Computed values

Pt3PdIr4 in I4/mmm, lattice fixed to that of Co4PdPt3 / PET-OMat-S (machine-learned potential) / frequency of the lowest Γ-point optical mode (negative values denote imaginary frequencies): 105.2 cm-1
ZnNbSc2 in P4/mmm, under biaxial strain of -3.6% in the (100) plane / hybrid DFT (HSE06) / frequency of the lowest Γ-point optical mode (negative values denote imaginary frequencies): 137.7 cm-1
CdBaO2 in P3121, lattice fixed to that of BaZnO2 / r2SCAN+D3(BJ) / frequency of the lowest Γ-point optical mode (negative values denote imaginary frequencies): -31.94 cm-1 / mean electronic dielectric constant ε_∞: 4.477 / direction-averaged n(0): 2.116 / refractive index difference n_e − n_o: 0.003
Mg2BrI3 in Pm / r2SCAN+D3(BJ) / frequency of the lowest Γ-point optical mode (negative values denote imaginary frequencies): 66.71 cm-1
Zr4GeSi in I422 / PET-OMat-S (machine-learned potential) / frequency of the lowest Γ-point optical mode (negative values denote imaginary frequencies): 128.7 cm-1
HgZn3Ba4As4 in P1 / DFT (PBEsol) / frequency of the lowest Γ-point optical mode (negative values denote imaginary frequencies): 45.33 cm-1
Ni2YSi2 in I4/mmm, under biaxial strain of -2% in the (110) plane / PET-OMAD-S (machine-learned potential) / frequency of the lowest Γ-point optical mode (negative values denote imaginary frequencies): 120.4 cm-1
cubic double perovskite NbAlSr2O6, +1.6% strain along [110], no Poisson relaxation / DFT (r2SCAN) / frequency of the lowest Γ-point optical mode (negative values denote imaginary frequencies): 32.45 cm-1 / mean electronic dielectric constant ε_∞: 4.237 / direction-averaged n(0): 2.058
Mo2AgLaO8 in I-4, under biaxial strain of +3% in the (001) plane / DFT (PBEsol) / frequency of the lowest Γ-point optical mode (negative values denote imaginary frequencies): 60.85 cm-1 / mean electronic dielectric constant ε_∞: 4.901 / direction-averaged n(0): 2.214 / refractive index difference n_e − n_o: -0.029
LiSi2Sb3 in Imm2 / HISS / frequency of the lowest Γ-point optical mode (negative values denote imaginary frequencies): 27.07 cm-1
Ag3Hg2 in C2/m / HSE12s / frequency of the lowest Γ-point optical mode (negative values denote imaginary frequencies): 59.53 cm-1
InCdCrF6 in P312 / DFT (PBEsol) / frequency of the lowest Γ-point optical mode (negative values denote imaginary frequencies): 54.17 cm-1
Nb2H in C2/m / HSEsol / frequency of the lowest Γ-point optical mode (negative values denote imaginary frequencies): -416.5 cm-1
matlockite-type BaFCl in P4/nmm / HSE12s / frequency of the lowest Γ-point optical mode (negative values denote imaginary frequencies): 81.65 cm-1
PtNiTe4 in C2/m / rVV10 / frequency of the lowest Γ-point optical mode (negative values denote imaginary frequencies): 50.57 cm-1
MgZr2Al in P4/mmm / DFT (LDA) / frequency of the lowest Γ-point optical mode (negative values denote imaginary frequencies): 114.3 cm-1